Computed values

Crystal & Symmetry & Theory & Result \\
\hline
Sc2ZrPd & P4/mmm & MS0 & unit-cell volume (Z = 1) 83.45 Å³ \\
Y4Ge & P-42_1c & r²SCAN & unit-cell volume (10 atoms) 298.8 Å³; volume per atom 29.88 Å³ \\
CaMg14NiO16 & Pmmm & r2SCAN+U & unit-cell volume 307.5 Å³; number of atoms in the cell 32 \\
Mo2GaC & R3m & PET-OMAD-S (machine-learned potential) & unit-cell volume (hexagonal axes) 154.9 Å³; number of formula units Z 3 \\
Ba8Co5Ge7O28 & P1 & r2SCAN+U & unit-cell volume (48 atoms) 781.9 Å³ \\
iron disilicide & I4/mmm & r²SCAN & unit-cell volume (Z = 2) 71.80 Å³ \\
Nb2FePd & P4/mmm & r²SCAN & unit-cell volume (Z = 1) 61.60 Å³ \\
CoSn4 & P4/mmm & r²SCAN & unit-cell volume 116.0 Å³; number of formula units Z 1 \\
dicobalt carbide & Pnnm & CHGNet 0.3.0 (machine-learned potential) & unit-cell volume (6 atoms) 55.41 Å³; volume per atom 9.234 Å³ \\
Pb3TeO4I2 & Amm2 & r²SCAN & unit-cell volume (20 atoms) 455.1 Å³ \\
La8Al & I4/mmm & r²SCAN & unit-cell volume (Z = 2) 613.8 Å³; volume per atom 34.10 Å³ \\
La2YMg & Imm2 & r²SCAN & unit-cell volume (Z = 2) 267.4 Å³ \\
MgTiRhIr & F-43m & r²SCAN & unit-cell volume (Z = 4) 232.5 Å³ \\
SrAgZn & P4/nmm & r²SCAN & unit-cell volume 154.9 Å³; number of formula units Z 2; volume per atom 25.82 Å³ \\
ordered Bi2Se0.5Te2.5 & Imm2 & r²SCAN & unit-cell volume (20 atoms) 664.0 Å³ \\
Ir2CuSn & Fm-3m & r²SCAN & unit-cell volume (16 atoms) 237.8 Å³ \\
zircon-type lutetium(III) phosphate & - & BEEF-vdW & unit-cell volume 285.8 Å³; number of formula units Z 4 \\
RbPd2As2 & I4/mmm & r²SCAN & unit-cell volume 242.1 Å³; number of atoms in the cell 10; volume per atom 24.21 Å³ \\
LaIrSiN & P4/nmm & r²SCAN & unit-cell volume (8 atoms) 132.6 Å³ \\
cubic caesium silver indium chloride & - & GGA-PBE & unit-cell volume (40 atoms) 1209 Å³ \\
Ag2Ga & Cmcm & HSE & unit-cell volume 206.9 Å³; number of formula units Z 4 \\
Be2BPN4 & Pc & r²SCAN & unit-cell volume (Z = 2) 116.2 Å³ \\
CuAg3Zn12 & P4/mmm & r²SCAN & unit-cell volume (16 atoms) 229.8 Å³ \\
Y2PN2 & I4/mmm & HSE & unit-cell volume (10 atoms) 168.0 Å³ \\
CaCu2In & Pmma & r²SCAN & unit-cell volume (Z = 2) 152.9 Å³ \\
FeB-type titanium monosilicide & Pnma & SevenNet-l3i5 (machine-learned potential) & unit-cell volume 119.4 Å³; number of formula units Z 4 \\
NbVMo2S8 & P-6m2 & rVV10 & unit-cell volume (12 atoms) 224.8 Å³; volume per atom 18.74 Å³ \\
PtRu3 & Pmmm & GGA-PBEsol & unit-cell volume (4 atoms) 54.96 Å³; volume per atom 13.74 Å³ \\
Fe4Co5Ni & P4/mmm & PET-OMat-S (machine-learned potential) & unit-cell volume 113.5 Å³; number of formula units Z 1 \\
Ca3Pd2As4 & C2/m & r²SCAN & unit-cell volume 388.9 Å³; number of atoms in the cell 18 \\
Ta2NiAl3 & P63/mmc & GGA-PBE & unit-cell volume (12 atoms) 178.1 Å³ \\
ordered Cd0.25Zn0.75O & Cm & GGA-PBE & unit-cell volume 216.0 Å³; number of atoms in the cell 16; volume per atom 13.50 Å³ \\